{"compound": "CaCN2", "space_group": "R-3m", "system": "+0.75% biaxial strain in the (0001) plane", "method": "DFT-PBEsol", "lowest ω_opt(Γ) (< 0 if imaginary) [cm^-1]": 246.6}
{"compound": "InLaN3Sc", "space_group": "I4mm", "method": "DFT-PBEsol", "lowest ω_opt(Γ) (< 0 if imaginary) [cm^-1]": 83.44}
{"compound": "LiF", "space_group": "Fm-3m", "system": "+1% uniaxial strain along [001]", "method": "DFT-PBEsol", "lowest ω_opt(Γ) (< 0 if imaginary) [cm^-1]": 273.1}
{"compound": "AuCuGe2", "space_group": "P-3m1", "method": "DFT-PBEsol", "lowest ω_opt(Γ) (< 0 if imaginary) [cm^-1]": 73.32, "phonon-induced electrical resistivity parallel to the basal plane at room temperature [μΩ-cm]": 14.35, "e-ph resistivity at room temperature (I ∥ c) [μΩ-cm]": 20.59, "electron-phonon coupling constant λ": 0.763, "average distance an electron travels between collisions at room temperature [nm]": 6.201}
{"compound": "C2GeW", "space_group": "P3m1", "method": "PET-OMAD-S (machine-learned potential)", "lowest ω_opt(Γ) (< 0 if imaginary) [cm^-1]": 84.13}
{"compound": "layered LiCoO2", "space_group": "R-3m", "system": "-0.5% biaxial strain in the (11-20) plane", "method": "PET-MAD-S 1.6 (machine-learned potential)", "lowest ω_opt(Γ) (< 0 if imaginary) [cm^-1]": 233.2}
{"compound": "alpha-B", "space_group": "R-3m", "system": "-1.6% biaxial strain in the (10-10) plane", "method": "DFT-PBEsol", "lowest ω_opt(Γ) (< 0 if imaginary) [cm^-1]": 487.8, "mean clamped-ion dielectric constant": 9.560, "directionally averaged long-wavelength refractive index": 3.092, "experimental value": "unstrained B (beta-rhombohedral, R-3m): electronic permittivity = 8.4 (polycrystal, short-wavelength side of the 21 um absorption band); unstrained B (phase not stated): refractive index = 3.4"}
{"compound": "Mo5Pt2Ti", "space_group": "P-4m2", "method": "PET-OMat-S (machine-learned potential)", "lowest ω_opt(Γ) (< 0 if imaginary) [cm^-1]": 79.39}
{"compound": "MgCdSe2", "space_group": "P3m1", "method": "DFT-PBEsol", "lowest ω_opt(Γ) (< 0 if imaginary) [cm^-1]": 41.79, "mean κ_lat (T = 300 K) [W/mK]": 6.750, "in-plane (⊥ c) lattice thermal conductivity at room temperature [W/mK]": 7.074, "c-axis lattice thermal conductivity at room temperature [W/mK]": 6.103, "average lattice thermal conductivity of the isotopically pure crystal at room temperature [W/mK]": 6.948}
{"compound": "rutile SnO2", "space_group": "P42/mnm", "system": "-0.5% uniaxial strain along [001]", "method": "AM05", "lowest ω_opt(Γ) (< 0 if imaginary) [cm^-1]": 54.35}
{"compound": "AgGa2Ti", "space_group": "I-4m2", "method": "DFT-r2SCAN", "lowest ω_opt(Γ) (< 0 if imaginary) [cm^-1]": 94.49}
{"compound": "delafossite CuInO2", "space_group": "R-3m", "system": "pressure: 3 GPa", "method": "DFT (LDA)", "lowest ω_opt(Γ) (< 0 if imaginary) [cm^-1]": 122.3}
{"compound": "ordered Mg0.5Zn0.5Se", "space_group": "R-3m", "method": "SevenNet-l3i5 (machine-learned potential)", "lowest ω_opt(Γ) (< 0 if imaginary) [cm^-1]": 41.78}
{"compound": "ordered NiGe0.25Si0.75", "space_group": "R3", "method": "PET-OMat-S (machine-learned potential)", "lowest ω_opt(Γ) (< 0 if imaginary) [cm^-1]": 104.7}
{"compound": "ordered Cd0.5Zn0.5Se", "space_group": "R3m", "system": "lattice fixed to that of MgZnSe2", "method": "DFT-PBE", "lowest ω_opt(Γ) (< 0 if imaginary) [cm^-1]": 37.82}
{"compound": "N3Rb", "space_group": "P4/mmm", "system": "pressure: 8 GPa", "method": "DFT-PBEsol", "lowest ω_opt(Γ) (< 0 if imaginary) [cm^-1]": 152.9}